{"formula": "Ag(XeF2)2(PF6)", "sg": "I4/mcm, #140", "xc": "r²SCAN with spin–orbit coupling", "undoped carriers of each sign (900 K) [per cm³]": 1.3e+16}
{"formula": "thallium(I) trithiocarbonate", "sg": "C2/c, #15", "xc": "r²SCAN with spin–orbit coupling", "undoped carriers of each sign (900 K) [per cm³]": 2.3e+16}
{"formula": "ordered SnSe0.5S0.5", "sg": "Pmn21, #31", "xc": "HSE06 with spin–orbit coupling", "undoped carriers of each sign (600 K) [per cm³]": 2.4e+15, "undoped carriers of each sign (900 K) [per cm³]": 1.2e+17}
{"formula": "copper diphosphide", "sg": "P21/c, #14", "xc": "r²SCAN with spin–orbit coupling", "remark": "The undoped crystal's own electrons and holes change the coefficient by 10 μV/K or more up to 10¹⁸ per cm³ at 900 K, and the second set's often at heavier doping and lower temperature too. Those values hang on the gap, and on giving electrons and holes the same relaxation time. r2SCAN usually makes a gap too narrow. HSE06 gives these bands a gap of 1.52 eV", "undoped carriers of each sign (600 K) [per cm³]": 1.1e+16, "undoped carriers of each sign (900 K) [per cm³]": 5.7e+17}
{"formula": "YCuZnAs2", "sg": "P3m1, #156", "xc": "HSE06 with spin–orbit coupling", "undoped carriers of each sign (300 K) [per cm³]": 6e+15, "undoped carriers of each sign (600 K) [per cm³]": 8.2e+17, "undoped carriers of each sign (900 K) [per cm³]": 6.2e+18}
{"formula": "Sr2Sn", "sg": "Pnma, #62", "xc": "HSE06 with spin–orbit coupling", "undoped carriers of each sign (300 K) [per cm³]": 1.2e+14, "undoped carriers of each sign (600 K) [per cm³]": 1.1e+17, "undoped carriers of each sign (900 K) [per cm³]": 1.9e+18}
{"formula": "Sc2Te3", "sg": "R-3", "xc": "r²SCAN with spin–orbit coupling", "remark": "The undoped crystal's own electrons and holes change the coefficient by 10 μV/K or more up to 10¹⁸ per cm³ at 300 K, up to 10¹⁹ at 600 K and up to 10²⁰ at 900 K, and the second set's often at heavier doping and lower temperature too. Those values hang on the gap, and on giving electrons and holes the same relaxation time. r2SCAN usually makes a gap too narrow. HSE06 gives these bands a gap of 0.56 eV", "undoped carriers of each sign (300 K) [per cm³]": 5e+17, "undoped carriers of each sign (600 K) [per cm³]": 1e+19, "undoped carriers of each sign (900 K) [per cm³]": 3.6e+19}
{"formula": "RhSi3P3", "sg": "P21, #4", "xc": "HSE06 with spin–orbit coupling", "undoped carriers of each sign (900 K) [per cm³]": 4.2e+15}
{"formula": "Ba2Ca2P2S", "sg": "I4/mmm", "xc": "r²SCAN with spin–orbit coupling", "remark": "The undoped crystal's own electrons and holes change the coefficient by 10 μV/K or more up to 10¹⁹ per cm³ at 900 K, and the second set's often at heavier doping and lower temperature too. Those values hang on the gap, and on giving electrons and holes the same relaxation time. r2SCAN usually makes a gap too narrow. HSE06 gives these bands a gap of 1.13 eV", "undoped carriers of each sign (600 K) [per cm³]": 3.6e+16, "undoped carriers of each sign (900 K) [per cm³]": 9.5e+17}